DFT results

At the DFT-PBEsol level, SnTiO3 (No. 167) (remark: doubtful: two programs disagree under PBEsol) shows a RI at 193 nm of 1.631 and an extinction coefficient at 193 nm of 2.172.